Calculations on ZrNbCN (space group Pmm2) with PET-OMat-S (machine-learned potential) yield a volume of the unit cell of 48.81 Å³ and a number of atoms in the cell of 4. With DFT (PBEsol), we obtain for YScIn2N4 (space group I-4m2) a volume of the unit cell (Z = 2) of 203.7 Å³ and a volume per atom of 12.73 Å³. Calculations on Ba2Mn2ZnAs2Te2 (space group P-4m2) with r2SCAN+rVV10 yield a volume of the unit cell of 244.2 Å³ and a number of atoms in the cell of 9. Calculations on Zr<sub>4</sub>SSe<sub>7</sub> (space group C2) with DFT (PBE) yield a volume of the unit cell of 862.8 Å³, a number of formula units Z of 2 and a volume per atom of 35.95 Å³.